First-principles data

| Compound | Space group | Theory | Result | measured |
|---|---|---|---|---|
| trigonal intermetallic Mg2PbBi2 | P-3m1 | r²SCAN+rVV10 shifted to the HSE06 gap | long-wavelength refractive index 5.13; high-frequency dielectric constant 26.3; RI at 589 nm 6.55; double refraction at long wavelengths 0.168; Δn(589 nm) 1.940; direct-transition absorption onset at α = 1 × 10⁴ cm⁻¹ 0.92 eV | - |
| orthorhombic GePSe | Pnna | r²SCAN+rVV10 shifted to the HSE06 gap | long-wavelength refractive index 2.87; high-frequency dielectric constant 8.22; RI at 589 nm 3.17; double refraction at long wavelengths 0.150; Δn(589 nm) 0.193; direct-transition absorption onset at α = 1 × 10⁴ cm⁻¹ 2.49 eV | - |
| trigonal CrPaRuO6 (chromium protactinium ruthenium oxide) | P-31c | r²SCAN+U shifted to the HSE06 gap | long-wavelength refractive index 2.79; high-frequency dielectric constant 7.78; double refraction at long wavelengths 0.116; Δn(589 nm) 0.725; direct-transition absorption onset at α = 1 × 10⁴ cm⁻¹ 1.69 eV | - |
| monoclinic C10H28ClN5O11S | C2 | r²SCAN+rVV10 shifted to the HSE06 gap | long-wavelength refractive index 1.58; high-frequency dielectric constant 2.50; RI at 589 nm 1.59; double refraction at long wavelengths 0.089; Δn(589 nm) 0.095; νd 66 | - |
| FrHg3Cl7 | C2/m | r²SCAN+rVV10 shifted to the HSE06 gap | long-wavelength refractive index 1.93; high-frequency dielectric constant 3.72; RI at 589 nm 1.98; double refraction at long wavelengths 0.279; Δn(589 nm) 0.310; νd 23 | - |
| monoclinic SnAg2TeO6 | C2/m | r²SCAN shifted to the HSE06 gap | long-wavelength refractive index 2.28; high-frequency dielectric constant 5.18; RI at 589 nm 2.58; double refraction at long wavelengths 0.121; Δn(589 nm) 0.274; direct-transition absorption onset at α = 1 × 10⁴ cm⁻¹ 1.81 eV | - |
| bulk Janus 2H-molybdenum sulfide selenide | - | r²SCAN+rVV10 shifted to the HSE06 gap | long-wavelength refractive index 3.55; high-frequency dielectric constant 12.6; RI at 589 nm 4.58; double refraction at long wavelengths 0.770; Δn(589 nm) 1.788; direct-transition absorption onset at α = 1 × 10⁴ cm⁻¹ 1.96 eV | - |
| monoclinic Ag2F5 (silver fluoride) | C2/m | r²SCAN shifted to the HSE06 gap | long-wavelength refractive index 2.61; high-frequency dielectric constant 6.79; RI at 589 nm 3.80; double refraction at long wavelengths 0.967; Δn(589 nm) 1.964; direct-transition absorption onset at α = 1 × 10⁴ cm⁻¹ 1.77 eV | - |
| orthorhombic Gd3ReO7 (gadolinium rhenium oxide) | Cmcm | r²SCAN shifted to the HSE06 gap | long-wavelength refractive index 2.26; high-frequency dielectric constant 5.13; RI at 589 nm 2.15; double refraction at long wavelengths 0.083; Δn(589 nm) 0.691; direct-transition absorption onset at α = 1 × 10⁴ cm⁻¹ 1.74 eV | - |
| monoclinic BiAlCl6 (bismuth aluminum chloride) | P21/c | r²SCAN+rVV10 shifted to the HSE06 gap | long-wavelength refractive index 1.85; high-frequency dielectric constant 3.44; RI at 589 nm 1.90; double refraction at long wavelengths 0.042; Δn(589 nm) 0.050; νd 26 | - |
| orthorhombic PbNaIF2 | Cmcm | r²SCAN shifted to the HSE06 gap + SOC | long-wavelength refractive index 2.03; high-frequency dielectric constant 4.14; RI at 589 nm 2.13; double refraction at long wavelengths 0.113; Δn(589 nm) 0.151; νd 14 | - |
| tetragonal ZnBa3ON2 | P4/mmm | r²SCAN shifted to the HSE06 gap | long-wavelength refractive index 2.37; high-frequency dielectric constant 5.62; RI at 589 nm 2.40; double refraction at long wavelengths 0.536; Δn(589 nm) 0.339; direct-transition absorption onset at α = 1 × 10⁴ cm⁻¹ 1.31 eV | - |
| monoclinic C11H14Cl3NO3 | P21 | r²SCAN+rVV10 shifted to the HSE06 gap | long-wavelength refractive index 1.65; high-frequency dielectric constant 2.73; RI at 589 nm 1.68; double refraction at long wavelengths 0.150; Δn(589 nm) 0.164; νd 38 | - |
| monoclinic Cs4GeTe6 | P21/c | r²SCAN+rVV10 shifted to the HSE06 gap | long-wavelength refractive index 2.51; high-frequency dielectric constant 6.33; RI at 589 nm 3.14; double refraction at long wavelengths 0.494; Δn(589 nm) 0.733; direct-transition absorption onset at α = 1 × 10⁴ cm⁻¹ 1.74 eV | - |
| CsNa2TiCl6 | P1 | r²SCAN+U+rVV10 shifted to the HSE06 gap | long-wavelength refractive index 1.70; high-frequency dielectric constant 2.88; RI at 589 nm 1.73; double refraction at long wavelengths 0.017; Δn(589 nm) 0.021; νd 29 | - |
| monoclinic Y2In3PuTe6 (yttrium indium plutonium telluride) | C2/m | r²SCAN+rVV10 shifted to the HSE06 gap | long-wavelength refractive index 3.55; high-frequency dielectric constant 12.6; RI at 589 nm 3.76; double refraction at long wavelengths 0.102; Δn(589 nm) 0.275; direct-transition absorption onset at α = 1 × 10⁴ cm⁻¹ 0.72 eV | - |
| chalcopyrite silver indium sulfide | I-42d | r²SCAN shifted to the HSE06 gap | long-wavelength refractive index 2.47; high-frequency dielectric constant 6.10; RI at 589 nm 2.66; double refraction at long wavelengths 0.025; Δn(589 nm) 0.124; direct-transition absorption onset at α = 1 × 10⁴ cm⁻¹ 1.58 eV | refractive index = 2.5 (chalcopyrite) |
| monoclinic BaAu2S4O16 | C2/m | r²SCAN shifted to the HSE06 gap | long-wavelength refractive index 1.77; high-frequency dielectric constant 3.12; RI at 589 nm 1.83; double refraction at long wavelengths 0.259; Δn(589 nm) 0.322; νd 15 | - |
| monoclinic SrCrF4 (strontium chromium fluoride) | C2/c | r²SCAN+U shifted to the HSE06 gap | long-wavelength refractive index 1.49; high-frequency dielectric constant 2.22; RI at 589 nm 1.50; double refraction at long wavelengths 0.013; Δn(589 nm) 0.012; νd 75 | - |
| rhombohedral NpNBr | R-3m | r²SCAN+rVV10 shifted to the HSE06 gap | long-wavelength refractive index 2.71; high-frequency dielectric constant 7.36; RI at 589 nm 2.98; double refraction at long wavelengths 0.514; Δn(589 nm) 0.705; direct-transition absorption onset at α = 1 × 10⁴ cm⁻¹ 1.80 eV | - |
| RaPo | Fm-3m | r²SCAN+rVV10 shifted to the HSE06 gap | long-wavelength refractive index 2.47; high-frequency dielectric constant 6.10; RI at 589 nm 2.84; direct-transition absorption onset at α = 1 × 10⁴ cm⁻¹ 2.25 eV; calculated absorption onset relative to the band gap 0.04 eV; direct-transition absorption onset at α = 10 × 10⁴ cm⁻¹ 2.55 eV | - |
| Ba3SrCa2Mo2O12 | P-4m2 | r²SCAN shifted to the HSE06 gap | long-wavelength refractive index 2.13; high-frequency dielectric constant 4.55; RI at 589 nm 2.21; double refraction at long wavelengths 0.000; Δn(589 nm) 0.000; νd 18 | - |
| C18H15NO2 | P-1 | r²SCAN+rVV10 shifted to the HSE06 gap | long-wavelength refractive index 1.84; high-frequency dielectric constant 3.40; RI at 589 nm 1.91; double refraction at long wavelengths 0.397; Δn(589 nm) 0.478; νd 15 | - |
| Na3Y3US8 | R-3m | r²SCAN shifted to the HSE06 gap | long-wavelength refractive index 2.11; high-frequency dielectric constant 4.46; RI at 589 nm 2.19; double refraction at long wavelengths 0.149; Δn(589 nm) 0.186; direct-transition absorption onset at α = 1 × 10⁴ cm⁻¹ 2.78 eV | - |
| tetragonal intermetallic RbMgBi | P4/nmm | r²SCAN shifted to the HSE06 gap + SOC | long-wavelength refractive index 3.07; high-frequency dielectric constant 9.42; RI at 589 nm 3.47; double refraction at long wavelengths 0.214; Δn(589 nm) 0.136; direct-transition absorption onset at α = 1 × 10⁴ cm⁻¹ 0.65 eV | - |
| C6H4BrNO | P21/c | r²SCAN+rVV10 shifted to the HSE06 gap | long-wavelength refractive index 1.82; high-frequency dielectric constant 3.30; RI at 589 nm 1.87; double refraction at long wavelengths 0.485; Δn(589 nm) 0.539; νd 21 | - |
| monoclinic Ca6PN2I3 | C2/m | r²SCAN+rVV10 shifted to the HSE06 gap | long-wavelength refractive index 2.29; high-frequency dielectric constant 5.26; RI at 589 nm 2.44; double refraction at long wavelengths 0.037; Δn(589 nm) 0.033; νd 11 | - |
| tetragonal AmTe2O5Br | I4/mmm | r²SCAN+rVV10 shifted to the HSE06 gap | long-wavelength refractive index 2.22; high-frequency dielectric constant 4.94; RI at 589 nm 2.28; double refraction at long wavelengths 0.145; Δn(589 nm) 0.157; νd 30 | - |
| EuHfO3Cl | C2/m | r²SCAN shifted to the HSE06 gap | long-wavelength refractive index 1.90; high-frequency dielectric constant 3.60; RI at 589 nm 1.95; double refraction at long wavelengths 0.090; Δn(589 nm) 0.127; νd 17 | - |
| triclinic C22H22N4 | P-1 | r²SCAN+rVV10 shifted to the HSE06 gap | long-wavelength refractive index 1.80; high-frequency dielectric constant 3.24; RI at 589 nm 1.85; double refraction at long wavelengths 0.354; Δn(589 nm) 0.403; νd 23 | - |
| Cs3GeCl7 | P4/mbm | r²SCAN+rVV10 shifted to the HSE06 gap | long-wavelength refractive index 1.73; high-frequency dielectric constant 2.98; RI at 589 nm 1.76; double refraction at long wavelengths 0.001; Δn(589 nm) 0.002; νd 34 | - |
| monoclinic C10H13BrN2O4 | P21 | r²SCAN+rVV10 shifted to the HSE06 gap | long-wavelength refractive index 1.73; high-frequency dielectric constant 2.99; RI at 589 nm 1.78; double refraction at long wavelengths 0.216; Δn(589 nm) 0.273; νd 17 | - |